When VMo7 intermetallic (#166) is calculated with r²SCAN, the average V Bader charge is 0.71 e and the average Mo Bader charge is -0.10 e.
When NaNO2 (Imm2) (at 10 GPa) is calculated with PET-OMat-S (machine-learned potential), the lowest optical phonon frequency at Γ (imaginary shown as negative) is 179.7 1/cm.
We ran r2SCAN+rVV10 on indium chromium telluride (In2CrTe4) (#164) and found that its E_form is -0.40 eV per atom.
When p-type transport in La(SeO3)F (#11) is calculated with HSE06 with spin–orbit coupling, the 900 K Seebeck coefficient when doped to 1e+18 carriers per cubic centimeter is 768 μV/K, the 900 K Seebeck coefficient when doped to 1e+19 carriers per cubic centimeter is 570 μV/K, the 900 K Seebeck coefficient when doped to 1e+20 carriers per cubic centimeter is 372 μV/K and the 900 K Seebeck coefficient when doped to 1e+21 carriers per cubic centimeter is 179 μV/K.
We ran r²SCAN on silver iron tin selenide (Ag2FeSn3Se8) (#166) and found that its maximum sphere-projected spin moment is 3.51 μB.
We ran GGA-PBEsol on mercury thallium chloride (HgTlCl) (#129) and found that its mean atomic volume is 28.1 A^3/atom.
When lithium magnesium indium oxide (LiMgInO3) (#44) is calculated with r²SCAN, the average QTAIM atomic volume of Li is 3.1 Å3, the average QTAIM atomic volume of Mg is 4.6 Å3, the average QTAIM atomic volume of In is 11.1 Å3 and the average QTAIM atomic volume of O is 14.2 Å3.
We ran PET-OMAD-S (machine-learned potential) on LaPd2Al2 intermetallic (#129) ((001) in-plane biaxial strain of +0.5%) and found that its lowest optical phonon frequency at Γ (imaginary shown as negative) is 54.89 1/cm.
We ran HSE on Ga4SnSb2Te (I-42m) and found that its theoretical minimum vertical gap between the valence and conduction bands is 0.79 eV.
When MnRe2O8 (C2/m) is calculated with r2SCAN+U+rVV10, the magnitude of the Mn spin magnetic moment with spin-orbit coupling is 4.19 μB.
We ran r2SCAN+rVV10 on Hg3Se2Br2 (#12) and found that its density of states effective mass for electrons is 0.26 m₀, its effective conduction band density of states (300 K) is 3.4e+18 per cm³, its energy separation to the next conduction band is 0.53 eV, its mh is 1.1 m₀, its effective hole mass for density of states calculations is 1.4 m₀ and its effective DOS Nv (T = 300 K) is 4e+19 per cm³.
When H at an interstitial site in SrSn(PO4)2 (#15) (at the chemical potential limit most favorable to the defect) is calculated with r2SCAN with HSE06 band edges, the defect formation energy of the +1 charge state for EF at the valence band edge is -2.04 eV, the defect formation energy of the 0 charge state for EF at the valence band edge is 2.67 eV and the defect formation energy of the -1 charge state for EF at the valence band edge is 6.37 eV.
We ran HSE on Pb4Sn3S7 (Imm2) (-4.5% uniaxial strain along [100], other dimensions held) and found that its elastic strain energy is 15.67 meV per atom and its uniaxial tensile stress (negative in compression) is -4.518 GPa.
When scandium vanadium carbide (Sc2VC2) (#15) is calculated with r²SCAN, the plasma frequency ωp is 2.52 eV, the r.m.s. Fermi speed is 2.74 ×10⁵ m/s, the bulk resistivity × electron mean free path is 22.2 ×10⁻¹⁶ Ω m², the minimum unscreened plasma frequency is 2.21 eV, the plasma frequency along the direction where it is highest is 3.02 eV and the ρ × λ (best axis) is 16.0 ×10⁻¹⁶ Ω m².
When AgGaAl intermetallic (#12) is calculated with r²SCAN, the ρλ along the worst axis is 15.2 ×10⁻¹⁶ Ω m².
When Ba5Sb2OTe (P4/mmm) is calculated with HSE, the theoretical lowest direct band-gap energy E_dir is 1.098 eV.
When rubidium sodium silver chloride (RbNaAgCl3) (#11) is calculated with r2SCAN+rVV10, the Rb-site Vzz is 2.00 ×10²¹ V/m², the EFG asymmetry parameter η at the Rb site is 0.42, the magnitude of CQ(Rb) is 6.45 MHz, the highest-frequency Rb NQR line is 3.32 MHz, the Na-site Vzz is -0.39 ×10²¹ V/m² and the EFG asymmetry parameter η at the Na site is 0.86.
When ScMgZrPd (P4mm) is calculated with r²SCAN, the electronic DOS at the Fermi energy is 0.94 per eV per atom.
When lithium lead cadmium fluoride (Li2PbCdF8) (#65) is calculated with r²SCAN, the hull distance is 73 meV per atom, the cohesive energy of the solid is 3.70 eV per atom, the mass density is 5.22 g/cm3 and the ΔHf (incl. SOC) is -2.503 eV per atom.
When CaB2S4 (R-3) is calculated with r²SCAN, the mean atomic volume is 20.9 A^3/atom.
We ran r2SCAN with HSE06 band edges on Si replacing C in magnesium sesquicarbide (Mg2C3) (#12) (crystallographic site 2a located at 0, 0, 0) and found that its no-phonon line energy for hole trapping by the defect in charge state -1 is 1.70 eV.
When yttrium gallium sulfide (Y2GaS) (#63) is calculated with r²SCAN, the stiffness matrix element C11 is 130 GPa, the stiffness matrix element C12 is 45.4 GPa, the stiffness matrix element C13 is 64.8 GPa, the stiffness matrix element C22 is 199 GPa, the stiffness matrix element C23 is 32.3 GPa and the stiffness matrix element C33 is 144 GPa.
When a neutral Cd vacancy in Pb2CdTeO6 (C2/c) (Cd-rich) is calculated with r²SCAN, the energy of formation with atoms fixed at their unrelaxed positions is 5.57 eV and the change in total magnetization is 0.0 μB.
When lanthanum tin silicide (LaSnSi) (#63) is calculated with r²SCAN, the volume-normalized absorption cross section of a small nanosphere in water (400–700 nm) is 16 μm²/μm³ and the volume-normalized absorption cross section of a small nanosphere in water (700–1350 nm) is 4.4 μm²/μm³.
When strontium indium nitride (SrIn2N2) (#194) is calculated with HSE, the ε_inf is 7.79, the index of refraction (n) is 2.79, the birefringence δ is 0.128, the reflectance R (hν < Eg) is 0.223 and the αel is 14.6 Å³ per formula unit.
When Co on Fe's site in FeAsTe (P21/c) is calculated with derived from HSE06, and from the study of a defect (r2SCAN, against HSE06's band edges), the ionised-donor formation energy ΔEf at the CB minimum is 0.95 eV.
When lanthanum ruthenium aluminum germanide (La3RuAl3Ge2) (#189) is calculated with r²SCAN, the PDOS(EF) of lanthanum 5d orbitals per eV per atom of La is 0.67, the PDOS(EF) of lanthanum 4f orbitals per eV per atom of La is 0.044, the PDOS(EF) of ruthenium 4d orbitals per eV per atom of Ru is 0.58, the PDOS(EF) of aluminum 3p orbitals per eV per atom of Al is 0.27, the PDOS(EF) of germanium 4s orbitals per eV per atom of Ge is 0.009 and the PDOS(EF) of germanium 4p orbitals per eV per atom of Ge is 0.098.
We ran r2SCAN with spin–orbit coupling on p-type transport in hafnium platinum gallium antimonide (Hf2Pt2GaSb) (#122) (remark: The undoped crystal's own electrons and holes change the coefficient by 10 μV/K or more up to 10¹⁸ per cm³ at 900 K, and the second set's often at heavier doping and lower temperature too. Those values hang on the gap, and on giving electrons and holes the same relaxation time. HSE06 gives these bands a gap of 1.20 eV) and found that its maximum PF/τ at 300 K is 8.2 ×10¹⁰ W/(m K² s), its maximum PF/τ at 600 K is 21 ×10¹⁰ W/(m K² s) and its maximum PF/τ at 900 K is 31 ×10¹⁰ W/(m K² s).
When Ba2ZnS2F2 (#115) is calculated with r²SCAN (remark: without LO-TO splitting), the highest phonon wavenumber at q = 0 (without LO–TO splitting) is 321 1/cm.
When Ti3VCN (#44) is calculated with r²SCAN, the E_form is -1.03 eV per atom.
When strontium rhodium hydride (Sr2RhH7) (#15) is calculated with r²SCAN, the Rh-site Vzz is 2.49 ×10²¹ V/m² and the EFG asymmetry parameter η at the Rh site is 0.51.
When Cu replacing Zn (next to 1 S and 3 Se) in ordered Mg0.5Zn0.5S0.5Se0.5 (#8) (1 out of 8) is calculated with HSE (remark: doubtful: it includes the strain energy of another functional's geometry), the substitutional energy is 2.15 eV.